Computed values

At the BLYP+D3 level, LuAgS2 [I4_1md] (remark: doubtful) shows a conventional cell volume (16 atoms) of 334.4 Å³.
According to DFT-r2SCAN, LaRhSi [P4/nmm] has a conventional cell volume (Z = 2) of 131.9 Å³.
According to SOGGA11, HfTiTaPd [P4mm] has a conventional cell volume of 73.20 Å³, a number of atoms in the cell of 4 and a volume per atom of 18.30 Å³.
According to HSEsol, caesium hexachloroniobate(V) [C2/c] has a conventional cell volume (Z = 4) of 938.6 Å³ and a volume per atom of 29.33 Å³.
At the r2SCAN+rVV10 level, Ag2InSnCl8 [P2/m] shows a conventional cell volume (12 atoms) of 300.8 Å³.
According to DFT-PBEsol, NaCaP [F-43m] has a conventional cell volume of 302.3 Å³, a number of atoms in the cell of 12 and a volume per atom of 25.19 Å³.
At the DFT-r2SCAN level, KCuPdS3 [C2/m] shows a conventional cell volume (24 atoms) of 652.8 Å³ and a volume per atom of 27.20 Å³.
At the r2SCAN+U level, Be11CrO12 [P4_2/mmc] shows a conventional cell volume (Z = 2) of 345.1 Å³ and a volume per atom of 7.190 Å³.
At the r2SCAN+rVV10 level, GeBi2SeTe3 [R3m] shows a conventional cell volume (hexagonal axes, Z = 3) of 655.5 Å³ and a volume per atom of 31.21 Å³.
At the DFT-r2SCAN level, ordered SrSe0.25S0.75 [Pm-3m] shows a conventional cell volume (8 atoms) of 227.9 Å³.
At the HSE06+D3 level, nitrogen oxychloride [Cm] shows a conventional cell volume (Z = 2) of 117.1 Å³.
At the DFT-HSE06 level, Cu2CdSiTeS3 [Cm] shows a conventional cell volume of 343.0 Å³, a number of formula units Z of 2 and a volume per atom of 21.44 Å³.
At the DFT-PBE level, trihafnium tetranitride [I-43d] shows a conventional cell volume of 441.2 Å³ and a number of formula units Z of 4.
At the PET-MAD-S 1.6+D3(BJ) (machine-learned potential) level, Sn2GeSSe5 [Cm] shows a conventional cell volume of 441.7 Å³, a number of formula units Z of 2 and a volume per atom of 24.54 Å³.
At the DFT-HSE06 level, PbCdSTe [R3m] shows a conventional cell volume (hexagonal axes) of 402.2 Å³, a number of formula units Z of 3 and a volume per atom of 33.52 Å³.
At the DFT-r2SCAN level, Mg2GaSbN4 [Pc] shows a conventional cell volume of 206.1 Å³ and a number of formula units Z of 2.